Simulation summary

compound, symmetry, method, result
AlPSe2S2, P222, r2SCAN, net magnetization 0.00 μ_B/atom
Sc2Rh5GeB2, P4/mbm, HSE06 + SOC, "thermopower S (undoped, T = 300 K) -11 uV/K; thermopower S (undoped, T = 600 K) -21 uV/K; thermopower S (undoped, T = 900 K) -28 uV/K"